Simulation summary

Crystal	Symmetry	Case	Method	Remark	Result
anatase TiO2	I41/amd	Nb on Ti's site next to a vacancy of Ti	DFT-HSE06	the host may rearrange around Nb_Ti–v_Ti(+1)	magnetic moment (q = +1) 2 μ_B
monoclinic BiSb (bismuth antimonide)	No. 10	-	r²SCAN+rVV10	-	N(E_F) with SOC 0.07 per eV per atom
interface of La0.5Bi0.5InO3 with Y0.5Bi0.5Sc0.5In0.5O3, coherently strained to (001)-oriented La0.5Bi0.5InO3	-	-	a dielectric-dependent hybrid + spin-orbit coupling	-	ΔE_v (La0.5Bi0.5InO3 relative to Y0.5Bi0.5Sc0.5In0.5O3) 0.079 eV; calculated energy gap of La0.5Bi0.5InO3 3.988 eV; calculated energy gap of Y0.5Bi0.5Sc0.5In0.5O3 4.280 eV
tetragonal NbCo9Al2	No. 123	-	DFT-r2SCAN	-	shortest Co–Al distance 2.45 Å; d_NN(Co–Co) 2.45 Å; shortest Nb–Co distance 2.54 Å
orthorhombic YGaS3	No. 40	-	r²SCAN and r²SCAN+rVV10	signs depend on the cell's orientation	clamped-ion electro-optic coefficient r33 1.53 pm/V; clamped-ion electro-optic coefficient r23 -0.39 pm/V; clamped-ion electro-optic coefficient r13 -1.46 pm/V; clamped-ion electro-optic coefficient r51 -1.47 pm/V; clamped-ion electro-optic coefficient r42 -0.30 pm/V
cubic Cs3Re4O4(PO4)3	No. 215	-	DFT-r2SCAN	-	mean Cs Bader volume 36.6 Å^3; mean Re Bader volume 10.9 Å^3; mean P Bader volume 2.8 Å^3; mean O Bader volume 14.8 Å^3
tetragonal Mg4ScRh5	No. 123	(110) surface, 8.8 Å thick film	DFT-HSE06	-	density of states within about 0.2 eV of the Fermi energy 0.437 states/eV per atom
cubic Rn	No. 229	-	rVV10	-	calculated E_gap 4.31 eV
Bi2Se3	P21/m	holes	r²SCAN + spin-orbit coupling	The undoped crystal's own electrons and holes change the coefficient by 10 μV/K or more up to 10¹⁹ per cm³ at 600 K and up to 10²⁰ at 900 K, and the second set's often at heavier doping and lower temperature too. Those values, of which some even have their sign reversed, hang on the gap, and on giving electrons and holes the same relaxation time. r2SCAN usually makes a gap too narrow. HSE06 gives these bands a gap of 0.62 eV	Seebeck coefficient (1e+18 cm⁻³ doping, 600 K) 77 uV/K; Seebeck coefficient (1e+19 cm⁻³ doping, 600 K) 466 uV/K; Seebeck coefficient (1e+20 cm⁻³ doping, 600 K) 289 uV/K; Seebeck coefficient (1e+21 cm⁻³ doping, 600 K) 106 uV/K
GaSnMoO6	P42nm	-	r²SCAN+U	-	mean Ga Bader volume 7.1 Å^3; mean Sn Bader volume 9.8 Å^3; mean Mo Bader volume 9.4 Å^3; mean O Bader volume 12.2 Å^3
tetragonal BaAgAl3	No. 107	-	DFT-r2SCAN	-	bulk resistivity at room temperature 24.1 μΩ·cm
FrClF4	Immm	-	DFT-HSE06	-	calculated E_gap 5.53 eV
hexagonal Sc6MnIn2	No. 189	-	DFT-r2SCAN	-	reflectance dip wavelength 540 nm; minimum reflectance of the dip 41 %
Mo2CrGa	Ama2	-	DFT-r2SCAN	-	mean Mo Bader volume 15.8 Å^3; mean Cr Bader volume 11.7 Å^3; mean Ga Bader volume 14.0 Å^3
rhombohedral MgTe (magnesium telluride)	No. 166	-	r²SCAN+rVV10	-	calculated band gap of the monolayer 3.44 eV; calculated lowest single-layer direct bandgap 3.67 eV; calculated monolayer bandgap with SOC 3.19 eV
monoclinic KAgZn2Cl6	No. 15	-	r²SCAN+rVV10	-	E above hull 34 meV per atom; E_coh 2.96 eV/atom; volumetric mass density 3.09 g/cm³